SrPd$_{2}$SnAs in No. 129 by r2SCAN -> spectral width of the indefinite-permittivity range 0.00 eV, mean imaginary part of the interband dielectric function from 800 to 2500 nm 28
Tl$_{3}$PrSm$_{2}$Se$_{6}$ in No. 12 by r2SCAN+rVV10 -> cell volume per atom 30.0 Å^3/atom
Sc$_{3}$CoAl$_{3}$Ga$_{2}$ in No. 189 by optB88-vdW -> enthalpy of formation -0.68 eV per atom
KPO$_{3}$NH$_{3}$ in No. 14, holes by HSE06 + SOC (remark: The holes are so heavy that they may hop rather than move in bands, which the calculation assumes) -> S at carrier concentration 1e+18 cm⁻³ and T = 300 K 797 uV/K, S at carrier concentration 1e+19 cm⁻³ and T = 300 K 599 uV/K, S at carrier concentration 1e+20 cm⁻³ and T = 300 K 401 uV/K, S at carrier concentration 1e+21 cm⁻³ and T = 300 K 208 uV/K
MoPt2-type VPt$_{2}$ by PBE0 (remark: in its own antiferromagnetic order) -> magnetic moment per atom 0.00 μB per atom
Sc$_{4}$AsS$_{3}$ in No. 139 by linear response in r2SCAN -> r2SCAN electron-phonon coupling strength 0.51
HfMo$_{2}$CrN$_{4}$ in No. 187, P-6m2 order with 14% unlike pairs by PBEsol -> D(E) averaged from about 0.4 eV below to about 0.4 eV above E$_{F}$ 0.483 states/eV per atom, spin polarisation in the vicinity of the Fermi level 14.45 %, largest local spin magnetic moment μ$_{spin}$ 1.277 Bohr magnetons, energy relative to the ordered P3m1 structure 0.331 meV/atom
CaAgAu in No. 12 by r2SCAN -> spectral width of the indefinite-permittivity range 0.00 eV, mean imaginary part of the interband dielectric function from 800 to 2500 nm 23